Computed values

InAg2Sr6 (space group Immm, orthorhombic) / DFT-r2SCAN / average Ag Bader charge: -1.71 e / average In Bader charge: -2.49 e
In3AsP2 (space group Cc) / r²SCAN+rVV10 / average In Bader charge: 0.92 e / average As Bader charge: -0.85 e / average P Bader charge: -0.96 e
Sn2Ca5P6 (space group Pbam, orthorhombic) / DFT-r2SCAN / average Ca Bader charge: 1.45 e / average Sn Bader charge: 0.84 e / average P Bader charge: -1.49 e
Rh5LaP3 (space group Cmcm, orthorhombic) / DFT-r2SCAN / average La Bader charge: 1.70 e / average Rh Bader charge: -0.21 e / average P Bader charge: -0.22 e
Ru5NbSc4 (space group P4/mmm, tetragonal) / DFT-r2SCAN / average Sc Bader charge: 1.49 e / average Nb Bader charge: 1.25 e / average Ru Bader charge: -1.44 e
VCs4Te4 (space group P42/nmc, tetragonal) / r²SCAN+rVV10 / average Cs Bader charge: 0.77 e / average V Bader charge: 1.20 e / average Te Bader charge: -1.07 e
Zn3CuTi4 (space group P4/mmm, tetragonal) / DFT-r2SCAN / average Ti Bader charge: 1.04 e / average Cu Bader charge: -1.17 e / average Zn Bader charge: -0.99 e
Sr4Pt3Bi8 (space group P-4m2) / r²SCAN+rVV10 / average Sr Bader charge: 1.37 e / average Pt Bader charge: -1.01 e / average Bi Bader charge: -0.31 e